{"formula": "Li3Sb2(BO3)3", "sg": "P2_1/c", "xc": "r²SCANh", "cell volume (Z = 4) [Å³]": 756.2}
{"formula": "zinc-blende MgSe", "xc": "PBEsol", "cell volume [Å³]": 209.1, "number of atoms in the cell": 8}
{"formula": "Fe2SN3", "sg": "Pm", "xc": "r2SCAN", "remark": "doubtful: the cell isn't fully relaxed", "cell volume [Å³]": 55.01, "number of formula units Z": 1}
{"formula": "Au2Cu3", "sg": "C2/m", "xc": "PBEsol", "cell volume (10 atoms) [Å³]": 137.6}